First-principles data

In3Ca4Li in R32, rhombohedral / r²SCAN / density 3.76 g/cm³ / energy above competing phases -13 meV/atom / cohesive energy 2.64 eV/atom / states at Fermi level 0.18 per eV per atom
Dy2CsCl7 in Pnma, orthorhombic / r2SCAN+rVV10 / density 4.13 g/cm³ / energy above competing phases -23 meV/atom
amorphous cobalt-tantalum-iron (79 at.% Co, 11 at.% Ta and 10 at.% Fe) / r²SCAN (remark: a learned potential made the glass; some cells are partly ordered) / density 10.2 g/cm³
GeFBr in Pmn2_1, orthorhombic / r2SCAN+rVV10 / density 4.406 g/cm³ / mean distance to the nearest neighbour 2.116 Å / lattice constant a 3.872 Å / lattice constant b 7.883 Å / lattice constant c 4.236 Å / mean distance from the F site to its first shell of neighbours 1.844 Å
WTi2N4 in Cmmm, orthorhombic / r²SCAN / density 7.47 g/cm³ / cohesive energy 6.38 eV/atom / states at Fermi level 0.36 per eV per atom
Ba2MoN2 in C2/m / r²SCAN / density 5.53 g/cm³ / energy above competing phases 169 meV/atom / cohesive energy 4.55 eV/atom
amorphous As27Ge9Te64 / a learned potential / density 5.359 g/cm³ / number density 29.763 atoms/nm³ / mean coordination 2.579
a-Zr-Ta-Al-O (cation ratio Zr:Ta:Al = 52:38:10) / r2SCAN+rVV10 (remark: a learned potential made the glass) / density 6.334 g/cm³ / Young's modulus 116.481 GPa / mean coordination of the cations 6.000 / mean bond length 2.050 Å / formation energy -3.356 eV/atom
TiMgDy2O6 in P2_1/c, monoclinic / PBEsol / density 7.36 g/cm³ / energy above competing phases -4 meV/atom
SrCa3Sn4O12 in Pm / r2SCAN+rVV10 / density 5.81 g/cm³ / energy above competing phases 8 meV/atom / cohesive energy 5.40 eV/atom
dimolybdenum nitride in Pnnm, orthorhombic, without spin polarization / r²SCAN / density 9.36 g/cm³ / states at Fermi level 0.608 per eV per atom [measured: Mo2N (cubic, Fm-3m): density = 9.46 g/cm³ (298 K)]
Sr2RuO5 in C2/m / r²SCAN / density 5.62 g/cm³ / energy above competing phases -1 meV/atom / cohesive energy 5.19 eV/atom / states at Fermi level 0.10 per eV per atom
dicalcium cuprate in Immm, orthorhombic / r2SCAN+U / density 4.27 g/cm³ / energy above competing phases -4 meV/atom [measured: density = 4.21 g/cm³ (single crystal, X-ray density)]
Co3FeHf2 in R-3m, rhombohedral / r²SCAN / density 11.7 g/cm³
zinc-blende Ge0.5Si0.5 / r²SCAN / density 3.92 g/cm³ / energy above competing phases 13 meV/atom / cohesive energy 4.26 eV/atom
amorphous B63Si19Al18 oxide / r2SCAN+rVV10 (remark: a learned potential made the glass) / density 2.068 g/cm³ / Young's modulus 42.472 GPa / mean coordination of the cations 3.410 / mean bond length 1.508 Å / formation energy -2.704 eV/atom
Ga6NPSb4 in Pmm2, orthorhombic / r²SCAN / density 5.536 g/cm³ / mean distance to the nearest neighbour 2.332 Å / lattice constant a 4.077 Å / lattice constant b 12.29 Å / lattice constant c 5.687 Å / mean distance from Ga to its nearest neighbour 2.208 Å
CuNiPTe2 in Cmc2_1, orthorhombic / r²SCAN / density 6.736 g/cm³ / mean distance to the nearest neighbour 2.458 Å / lattice constant a 3.778 Å / lattice constant b 17.37 Å / lattice constant c 6.139 Å / mean distance from the Ni site to its 6 nearest neighbours 2.489 Å
a-ITZO (Zn:In:Sn = 63:26:11) / r2SCAN+rVV10 (remark: a learned potential made the glass) / density 6.20 g/cm³
Zr3W2N5 in P-6m2, hexagonal / r²SCAN / density 10.38 g/cm³ / mean distance to the nearest neighbour 2.214 Å / lattice constant a 2.981 Å / lattice constant c 14.79 Å / mean distance from the Zr site to its 6 nearest neighbours 2.347 Å
NbIn2O3 in Cmcm, orthorhombic / r²SCAN / density 5.74 g/cm³ / energy above competing phases 189 meV/atom / cohesive energy 5.06 eV/atom / states at Fermi level 0.31 per eV per atom
AgLaSi2 in Cmcm, orthorhombic / r²SCAN / density 6.143 g/cm³ / mean distance to the nearest neighbour 2.614 Å / lattice constant a 4.356 Å / lattice constant b 17.52 Å / lattice constant c 4.292 Å / mean distance from the Ag site to its 4 nearest neighbours 2.616 Å
Al2SiO in I-42d, tetragonal / r²SCAN (remark: elastically unstable) / density 2.63 g/cm³
Zn3Hg4Te7 in R3m, rhombohedral, R3m ordered phase, 43% dissimilar pairs / r²SCAN / density 6.913 g/cm³ / mean distance to the nearest neighbour 2.720 Å / lattice constant a 4.505 Å / lattice constant c 77.54 Å
BiPd3Mn2Ti2 in P4/nmm, tetragonal / r²SCAN / density 8.21 g/cm³ / energy above competing phases 125 meV/atom / cohesive energy 4.15 eV/atom / states at Fermi level 0.53 per eV per atom
amorphous Ge27As23Se44S6 / r2SCAN+rVV10 (remark: a learned potential made the glass) / density 4.30 g/cm³
Hg7Pt2Rb3 in I4/mmm, tetragonal / r2SCAN+rVV10 / density 8.63 g/cm³ / energy above competing phases 38 meV/atom / cohesive energy 1.90 eV/atom / states at Fermi level 0.29 per eV per atom
Mn2CoGa3 in P4/mmm / r²SCAN / density 7.88 g/cm³ / energy above competing phases 31 meV/atom / cohesive energy 3.49 eV/atom / states at Fermi level 0.35 per eV per atom
GaFe2Y6 in Immm, orthorhombic / r²SCAN / density 5.17 g/cm³ / energy above competing phases 67 meV/atom / cohesive energy 4.22 eV/atom / states at Fermi level 0.70 per eV per atom
Ag2Pb2O3 in I4/mmm / r2SCAN+rVV10 / density 8.35 g/cm³ / cohesive energy 3.69 eV/atom
IrAg2In3 in P2/m / r²SCAN / density 10.92 g/cm³ / mean distance to the nearest neighbour 2.812 Å / lattice constant a 4.784 Å / lattice constant b 3.094 Å / lattice constant c 7.744 Å / β of the conventional cell 93.18 °
Co3SnO6 in P2/m / r²SCAN / density 6.35 g/cm³ / cohesive energy 4.78 eV/atom